r2SCAN+rVV10 with HSE06 band edges run on spinel MgEr2Se4, Mg interstitial (Mg_{i}), in the growth limit that most favours this defect (remark: further charges may be stable) finished: formation energy with Fermi level at valence band top (charge +2) = -2.68 eV, formation energy with Fermi level at valence band top (charge +1) = -0.64 eV, formation energy with Fermi level at valence band top (charge 0) = 1.51 eV
r2SCAN+rVV10 run on orthorhombic GdAlO3(100) on orthorhombic YFeO3(100) finished: work of separation = 3.43 J/m², shortest distance across = 1.91 Å, interface dipole = 0.202 eV
r²SCAN run on hexagonal GaSc2 (P63/mmc) finished: absorption of a small sphere in water (400 to 700 nm) = 17 μm²/μm³, absorption of a small sphere in water (700 to 1350 nm) = 5.0 μm²/μm³
r²SCAN run on tetragonal AuFeLa2N (P4/mmm) finished: sizes of spin moments (with spin-orbit coupling, Fe) = 2.24 μB
r²SCAN run on Y3Pd20P6 (Fm-3m) finished: bulk modulus = 165 GPa
r²SCAN run on CaOsO3 (Pnma) finished: bulk modulus = 199 GPa
r²SCAN run on L10 PtMn finished: colour CIELAB (L*) = 85, colour CIELAB (a*) = -1, colour CIELAB (b*) = 1, colour CIELAB (C*) = 2
r²SCAN run on hexagonal Zn3PrP3 (P63/mmc) finished: density = 5.04 g/cm³
r2SCAN+rVV10 run on trigonal In2Bi2Te5(10-11) (P-3m1), a half-occupied layer of Te termination above Te and Te finished: tensile surface stress averaged over directions = 0.5 N/m
r²SCAN run on Li3U2PuS6 (C2/m) finished: mean Bader basin volume (Li) = 4.0 Å³, mean Bader basin volume (U) = 20.5 Å³, mean Bader basin volume (Pu) = 20.6 Å³, mean Bader basin volume (S) = 30.5 Å³
r2SCAN+U run on AgMn3(CO3)4 (R32) finished: states at the Fermi level = 0.27 per eV per atom
r2SCAN+rVV10 run on a-Te-Ge-As-Se (27 at.% Ge, 25 at.% As and 19 at.% Se, balance Te) (remark: a learned potential made the glass) finished: density = 4.999 g/cm³, Young's modulus = 23.950 GPa, mean coordination = 2.800, mean bond length = 2.539 Å, formation energy = 0.004 eV/atom
r2SCAN+rVV10 run on orthorhombic C2H2BrN3 (Pbca) finished: formation energy = 0.05 eV per atom
r²SCAN run on BiHfTaO6 (P-31c) finished: field gradient Vzz (Bi) = -4.21 ×10²¹ V/m², field gradient's asymmetry (Bi) = 0.00, quadrupole coupling size (Bi) = 42.9 MHz, highest NQR line (Bi) = 7.16 MHz, field gradient Vzz (Hf) = 9.69 ×10²¹ V/m², field gradient's asymmetry (Hf) = 0.00
r²SCAN run on trigonal TaZrBiO6 (P-31c) finished: rms displacement along one axis at 0 K (Bi) = 0.036 Å, rms displacement along one axis at 0 K (Zr) = 0.036 Å, rms displacement along one axis at 0 K (Ta) = 0.030 Å, rms displacement along one axis at 0 K (O) = 0.058 Å
r²SCAN run on monoclinic Al2Ga3Ca2 (C2/m) finished: field gradient Vzz (Ca) = 0.59 ×10²¹ V/m², field gradient's asymmetry (Ca) = 0.17, quadrupole coupling size (Ca) = 0.577 MHz, highest NQR line (Ca) = 0.123 MHz, field gradient Vzz (Al) = -2.13 ×10²¹ V/m², field gradient's asymmetry (Al) = 0.50